First-principles data

crystal; symmetry; system; method; remark; result; experiment
Ca2LuP3Pd7; I-4m2, No. 119; -; PBEsol+DMFT; -; "maximum PM-phase persistent d-shell moment 0.024 μ_B; instantaneous d-shell moment (maximum over sites) 0.681 μ_B; quasiparticle mass renormalisation 1.006"; -
TlSnGaF6; P3; -; HSE06+BSE; -; "EB of the lowest-lying direct exciton 0.916 eV; energy of the first bright exciton 4.401 eV; refractive index n at 589 nm with electron-hole interaction 1.906"; -
wurtzite zinc monosulfide; -; -; r2SCAN+D4; -; εs 8.3; ZnS (sphalerite, F-43m): static permittivity 8
Cl4CsPdRb; Pmmm, No. 47; -; r2SCAN+SOC; -; formation energy per atom -1.64 eV/atom; -
HfKNO; Pca2_1, No. 29; -; r²SCAN; -; "energy above the hull (EAH) 74 meV per atom; cohesive energy Ec 5.80 eV/atom; density 5.49 g/cc; E_form (SOC) -2.092 eV/atom"; -
FeIrRh; I4mm, No. 107; -; r²SCAN; -; net magnetization 0.00 μB/atom; -
La4ZnTe3; Cmmm; -; r2SCAN+rVV10; -; "average QTAIM atomic volume of La 25.4 Å3; average QTAIM atomic volume of Zn 36.2 Å3; average QTAIM atomic volume of Te 42.2 Å3"; -
NiAu2AlO6; C2/c; -; HSE; -; theoretical band gap 2.31 eV; -
C9H5ClN2OS; P-1; -; r2SCAN+rVV10; -; effective mass of holes in the a direction 1.6 m_0; -
HfTiMnFe; F-43m; -; r²SCAN; -; "Hf 5d electron count per atom (filled states) 3.3; occupied Hf 5d band centre relative to EF -2.22 eV; Ti 3d electron count per atom (filled states) 2.9; occupied Ti 3d band centre relative to EF -1.66 eV; Mn 3d electron count per atom (filled states) 5.7; occupied Mn 3d band centre relative to EF -2.54 eV"; -
Ag2Al2In; P4/mbm, No. 127; -; r²SCAN; -; "reflectance at 450 nm 80 %; reflectance at 550 nm 81 %; reflectance at 633 nm 80 %; reflectance at 650 nm 79 %"; -
B8Nb7Ru6; P6/m, No. 175; -; r²SCAN; -; room-temperature resistivity 76.0 μΩ·cm; -
AsBe2P3Si2; C2, No. 5; -; r²SCAN; -; "1D u_rms(Be) at 298 K 0.086 Å; 1D u_rms(Si) at 298 K 0.072 Å; 1D u_rms(As) at 298 K 0.071 Å; 1D u_rms(P) at 298 K 0.072 Å"; -
Cs2LaCuCl6; Fm-3m; -; r2SCAN+rVV10 shifted to the HSE06 gap; -; "refractive index n (λ → ∞) 1.76; high-frequency relative permittivity 3.11; 589 nm refractive index 1.79; Abbe coefficient 35; direct absorption onset at α = 1 μm⁻¹ 4.47 eV; theoretical onset–gap separation (E_onset − E_gap) 0.31 eV"; -
PdTa8; I4/mmm, No. 139; -; EAM (force field); -; "C44 82.11 GPa; Hill-averaged Poisson ratio 0.345; longitudinal wave velocity of the polycrystalline aggregate 4.091 km/s; aggregate shear-wave velocity VS 1.989 km/s; elastic Debye temperature θD 254.1 K"; -
BiCl6Rh; C2, No. 5; -; r2SCAN+rVV10; -; "average partial charge on bismuth by Bader partitioning 1.75 e; average partial charge on rhodium by Bader partitioning 1.01 e; average partial charge on chlorine by Bader partitioning -0.46 e"; -
amorphous La0.7Sr0.3O1.35/4H-SiC heterojunction; -; -; r2SCAN with hybrid band edges; a learned potential made the glass; hole injection barrier 1.951 eV; -
CsPS5Ti; P-1, No. 2; -; r2SCAN+rVV10; -; "hole mass 18° off the a-axis 2.3 m_0; hole mass 17° off the (010) normal 2.8 m_0; hole effective mass at 22° from [1−11] 4.6 m_0"; -
Al2NbPt; P4/mmm, No. 123; -; r²SCAN; -; formation energy per atom -0.70 eV/atom; -
Cs2PbO3; Cmcm; -; r²SCAN; -; "energy above the hull (EAH) 0.0 meV per atom; cohesive energy Ec 3.47 eV/atom; density 6.37 g/cc; E_form (SOC) -1.320 eV/atom"; -
amorphous Dy0.7Y0.3O1.5/GaN heterojunction; -; -; r2SCAN with hybrid band edges; "a learned potential made the glass; this method failed a lab check: barrier for electrons; 4f levels left out"; electron injection barrier 1.105 eV; -
AlNOZn; Pmc2_1, No. 26; -; r²SCAN; -; highest polar longitudinal optical phonon frequency 904 cm-1; -
CdCl6CsRu; C2, No. 5; -; r2SCAN+rVV10; -; "electron effective mass for density of states calculations 5.5 m_0; effective density of states in the conduction band at 300 K 3.2e+20 cm⁻³; energy of the next same-spin conduction band above the lowest conduction band 0.00 eV; ΔE from CBM to opposite-spin CBM 1.38 eV; effective mass (holes) 14 m_0; density of states effective mass of holes 8.9 m_0"; -
BeCd3Se4; P-43m, No. 215; v_Be, in the growth that favours it most; r2SCAN+rVV10 with HSE06 band edges; -; charge-state -2 formation energy (EF at the VB maximum) 3.36 eV; -